Computed values

PBEsol run on tetragonal V2Sb (I4/mmm) finished: conventional cell volume (12 atoms) = 201.5 Å³, volume per atom = 16.79 Å³
r2SCAN run on orthorhombic ordered Hf0.5Zr2.5In (Pbam) finished: conventional cell volume (16 atoms) = 354.2 Å³